Computed values

At the r2SCAN+rVV10 level, Rb2Pt3CmS6 (space group Fmmm) shows a total magnetization of 6.02 μB per formula unit, a μ_0M_s of 0.24 T and a spin polarisation at the Fermi level of 26 %. According to r2SCAN, LuCm(PO4)2 (space group I-4m2) has a total magnetization of 7 μB per formula unit and a μ_0M_s of 0.56 T. At the r2SCAN+U level, CaMn2Cm2Ti2O12 (space group P1) shows a total magnetization of 0.00 μB per formula unit.